Simulation summary

Calculations on W2V3 (space group C2/m, No. 12) with r²SCAN yield a hull distance of 5 meV/atom, a cohesive energy per atom of 6.05 eV per atom, a Fermi-level density of states of 1.06 per eV per atom, an unenhanced Sommerfeld coefficient γ of 12.45 mJ/(mol K²), a D_calc of 12.1 g/cm^3 and a spin-orbit-corrected formation energy per atom of -0.055 eV per atom.
With r²SCAN, we obtain for InRh2Sc (space group P4/mmm, No. 123) a hull distance of 13 meV/atom, a cohesive energy per atom of 5.24 eV per atom, a Fermi-level density of states of 0.11 per eV per atom, an unenhanced Sommerfeld coefficient γ of 1.04 mJ/(mol K²) and a D_calc of 9.31 g/cm^3.
Calculations on PdRhNb2 (space group P4/mmm, No. 123) with r²SCAN yield a hull distance of 29 meV/atom, a cohesive energy per atom of 5.99 eV per atom, a Fermi-level density of states of 0.85 per eV per atom, an unenhanced Sommerfeld coefficient γ of 8.00 mJ/(mol K²) and a D_calc of 10.34 g/cm^3.
Calculations on Nb2Ta3 (space group I4/mmm, No. 139) with r²SCAN yield a hull distance of 9 meV/atom, a cohesive energy per atom of 7.34 eV per atom, a Fermi-level density of states of 1.33 per eV per atom, an unenhanced Sommerfeld coefficient γ of 15.70 mJ/(mol K²), a D_calc of 13.43 g/cm^3 and a spin-orbit-corrected formation energy per atom of -0.001 eV per atom.
Calculations on GaMn6ScGe5 (space group P-6m2, No. 187) with r²SCAN yield a hull distance of 19 meV/atom, a cohesive energy per atom of 3.79 eV per atom, a Fermi-level density of states of 0.38 per eV per atom, an unenhanced Sommerfeld coefficient γ of 11.6 mJ/(mol K²) and a D_calc of 7.21 g/cm^3.
With r²SCAN, we obtain for Ca3NiZn2 (space group Pnma) a hull distance of 0.0 meV/atom, a cohesive energy per atom of 2.52 eV per atom, a Fermi-level density of states of 0.68 per eV per atom, an unenhanced Sommerfeld coefficient γ of 9.66 mJ/(mol K²) and a D_calc of 3.42 g/cm^3.
Calculations on Ni3MgB2 (space group P6422, No. 181) with r²SCAN yield a hull distance of 0.0 meV/atom, a cohesive energy per atom of 5.07 eV per atom, a Fermi-level density of states of 0.21 per eV per atom, an unenhanced Sommerfeld coefficient γ of 2.94 mJ/(mol K²) and a D_calc of 6.26 g/cm^3.
With r2SCAN+rVV10, we obtain for BaAgBi3 (space group Pmn21) a hull distance of 93 meV/atom, a cohesive energy per atom of 3.00 eV per atom, a Fermi-level density of states of 0.43 per eV per atom, an unenhanced Sommerfeld coefficient γ of 5.10 mJ/(mol K²), a D_calc of 8.88 g/cm^3 and a spin-orbit-corrected formation energy per atom of -0.403 eV per atom.
With r²SCAN, we obtain for LaRhAu (space group P21/c) a hull distance of 63 meV/atom, a cohesive energy per atom of 5.01 eV per atom, a Fermi-level density of states of 0.40 per eV per atom, an unenhanced Sommerfeld coefficient γ of 2.82 mJ/(mol K²), a D_calc of 11.06 g/cm^3 and a spin-orbit-corrected formation energy per atom of -0.747 eV per atom.
Calculations on SnNi6S2 (space group I4mm, No. 107) with r²SCAN yield a hull distance of 41 meV/atom, a cohesive energy per atom of 4.38 eV per atom, a Fermi-level density of states of 0.55 per eV per atom, an unenhanced Sommerfeld coefficient γ of 11.70 mJ/(mol K²), a D_calc of 7.56 g/cm^3 and a spin-orbit-corrected formation energy per atom of -0.258 eV per atom. When SnNi6S2 (butianite, tetragonal, I4/mmm) is measured, the density is 7.353 g/cm³ (X-ray density).
Calculations on Co2SrB2 (space group I4/mmm, No. 139) with r²SCAN yield a hull distance of 0.0 meV/atom, a cohesive energy per atom of 5.01 eV per atom, a Fermi-level density of states of 0.22 per eV per atom, an unenhanced Sommerfeld coefficient γ of 2.60 mJ/(mol K²) and a D_calc of 5.53 g/cm^3.
Calculations on In3PdMg4 (space group P4/mmm, No. 123) with r²SCAN yield a hull distance of 12 meV/atom, a cohesive energy per atom of 2.56 eV per atom, a Fermi-level density of states of 0.36 per eV per atom, an unenhanced Sommerfeld coefficient γ of 6.80 mJ/(mol K²) and a D_calc of 5.46 g/cm^3.
With r²SCAN, we obtain for NiTiZr2 (space group P4mm, No. 99) a hull distance of 82 meV/atom, a cohesive energy per atom of 5.33 eV per atom, a Fermi-level density of states of 1.07 per eV per atom, an unenhanced Sommerfeld coefficient γ of 10.08 mJ/(mol K²) and a D_calc of 6.64 g/cm^3.
With r²SCAN, we obtain for Ga2Ce4O4S5 (space group P1, No. 1) a hull distance of 43 meV/atom, a cohesive energy per atom of 5.69 eV per atom, a Fermi-level density of states of 0.75 per eV per atom, an unenhanced Sommerfeld coefficient γ of 26.7 mJ/(mol K²) and a D_calc of 5.45 g/cm^3.
Calculations on Ti6CoN3 (space group P21/m, No. 11) with r²SCAN yield a hull distance of 91 meV/atom, a cohesive energy per atom of 5.99 eV per atom, a Fermi-level density of states of 0.49 per eV per atom, an unenhanced Sommerfeld coefficient γ of 11.6 mJ/(mol K²) and a D_calc of 5.39 g/cm^3.
Calculations on InZnTi4C2 (space group P-6m2, No. 187) with r²SCAN yield a hull distance of 39 meV/atom, a cohesive energy per atom of 5.43 eV per atom, a Fermi-level density of states of 0.48 per eV per atom, an unenhanced Sommerfeld coefficient γ of 9.04 mJ/(mol K²) and a D_calc of 5.72 g/cm^3.
With r²SCAN, we obtain for IrGdSr2O6 (space group P21/c, No. 14) a hull distance of 0.0 meV/atom, a cohesive energy per atom of 5.74 eV per atom, a Fermi-level density of states of 0.31 per eV per atom, an unenhanced Sommerfeld coefficient γ of 7.4 mJ/(mol K²), a D_calc of 7.38 g/cm^3 and a spin-orbit-corrected formation energy per atom of -2.576 eV per atom.
With r2SCAN+rVV10, we obtain for RbCl8 (space group C2/m, No. 12) a hull distance of 70 meV/atom, a cohesive energy per atom of 1.88 eV per atom, a Fermi-level density of states of 0.09 per eV per atom, an unenhanced Sommerfeld coefficient γ of 1.89 mJ/(mol K²) and a D_calc of 2.46 g/cm^3.
With r²SCAN, we obtain for Pd3ZrSr2Sb4 (space group P-4m2, No. 115) a hull distance of 59 meV/atom, a cohesive energy per atom of 4.03 eV per atom, a Fermi-level density of states of 0.41 per eV per atom, an unenhanced Sommerfeld coefficient γ of 9.7 mJ/(mol K²), a D_calc of 7.24 g/cm^3 and a spin-orbit-corrected formation energy per atom of -0.853 eV per atom.
With r²SCAN, we obtain for Fe3Ni12Ru (space group P4/mmm) a hull distance of 28 meV/atom, a cohesive energy per atom of 4.83 eV per atom, a Fermi-level density of states of 0.69 per eV per atom, an unenhanced Sommerfeld coefficient γ of 26.1 mJ/(mol K²) and a D_calc of 9.13 g/cm^3.
With r²SCAN, we obtain for Y3Co7B2 (space group R-3m) a hull distance of 76 meV/atom, a cohesive energy per atom of 5.04 eV per atom, a Fermi-level density of states of 0.34 per eV per atom, an unenhanced Sommerfeld coefficient γ of 9.6 mJ/(mol K²) and a D_calc of 7.34 g/cm^3.
With r²SCAN, we obtain for SrLa2Ir (space group R-3m) a hull distance of 19 meV/atom, a cohesive energy per atom of 4.69 eV per atom, a Fermi-level density of states of 0.79 per eV per atom, an unenhanced Sommerfeld coefficient γ of 7.48 mJ/(mol K²), a D_calc of 5.70 g/cm^3 and a spin-orbit-corrected formation energy per atom of -0.472 eV per atom.
With r²SCAN, we obtain for La2MnPt6B (space group R-3m) a hull distance of 70 meV/atom, a cohesive energy per atom of 6.06 eV per atom, a Fermi-level density of states of 0.36 per eV per atom, an unenhanced Sommerfeld coefficient γ of 8.4 mJ/(mol K²), a D_calc of 13.48 g/cm^3 and a spin-orbit-corrected formation energy per atom of -0.890 eV per atom.
With r²SCAN, we obtain for PtAsS (space group P213, No. 198) a hull distance of 72 meV/atom, a cohesive energy per atom of 4.28 eV per atom, a Fermi-level density of states of 0.54 per eV per atom, an unenhanced Sommerfeld coefficient γ of 3.78 mJ/(mol K²), a D_calc of 9.35 g/cm^3 and a spin-orbit-corrected formation energy per atom of -0.432 eV per atom.
Calculations on CaYIr (space group C2/m) with r²SCAN yield a hull distance of 62 meV/atom, a cohesive energy per atom of 5.00 eV per atom, a Fermi-level density of states of 0.61 per eV per atom, an unenhanced Sommerfeld coefficient γ of 4.35 mJ/(mol K²), a D_calc of 6.68 g/cm^3 and a spin-orbit-corrected formation energy per atom of -0.532 eV per atom.
Calculations on TiFe5Co6 (space group Cmmm) with r²SCAN yield a hull distance of 20 meV/atom, a cohesive energy per atom of 4.93 eV per atom, a Fermi-level density of states of 0.42 per eV per atom, an unenhanced Sommerfeld coefficient γ of 11.9 mJ/(mol K²) and a D_calc of 8.02 g/cm^3.
Calculations on BaRhAgSn2 (space group I-4m2) with r²SCAN yield a hull distance of 105 meV/atom, a cohesive energy per atom of 3.83 eV per atom, a Fermi-level density of states of 0.72 per eV per atom, an unenhanced Sommerfeld coefficient γ of 8.50 mJ/(mol K²), a D_calc of 7.58 g/cm^3 and a spin-orbit-corrected formation energy per atom of -0.454 eV per atom.
Calculations on Ni2Co3O8 (space group P-1) with r2SCAN+U yield a hull distance of 99 meV/atom, a Fermi-level density of states of 0.07 per eV per atom, an unenhanced Sommerfeld coefficient γ of 2.2 mJ/(mol K²) and a D_calc of 5.74 g/cm^3.
With r²SCAN, we obtain for Fe4LuGe2 (space group P42/mnm, No. 136) a hull distance of 58 meV/atom, a cohesive energy per atom of 4.64 eV per atom, a Fermi-level density of states of 0.50 per eV per atom, an unenhanced Sommerfeld coefficient γ of 8.19 mJ/(mol K²) and a D_calc of 8.70 g/cm^3.
With r²SCAN, we obtain for In2Ag6Mg3 (space group C2/m, No. 12) a hull distance of 64 meV/atom, a cohesive energy per atom of 2.56 eV per atom, a Fermi-level density of states of 0.29 per eV per atom, an unenhanced Sommerfeld coefficient γ of 7.5 mJ/(mol K²) and a D_calc of 7.49 g/cm^3.
With r²SCAN, we obtain for AlIr2Sc (space group P4/mmm, No. 123) a hull distance of 21 meV/atom, a cohesive energy per atom of 6.54 eV per atom, a Fermi-level density of states of 0.11 per eV per atom, an unenhanced Sommerfeld coefficient γ of 1.00 mJ/(mol K²), a D_calc of 12.72 g/cm^3 and a spin-orbit-corrected formation energy per atom of -1.048 eV per atom.
Calculations on Ru4LaGe6 (space group I-42m, No. 121) with r²SCAN yield a hull distance of 57 meV/atom, a cohesive energy per atom of 5.20 eV per atom, a Fermi-level density of states of 0.47 per eV per atom, an unenhanced Sommerfeld coefficient γ of 12.2 mJ/(mol K²) and a D_calc of 8.32 g/cm^3.